| crystal | space group | method | magnetization M [Bohr magnetons per atom] |
|---|---|---|---|
| CeYbSe<sub>3</sub> (cerium ytterbium selenide) | Cmcm, no. 63 | r2SCAN+rVV10 | 0.00 |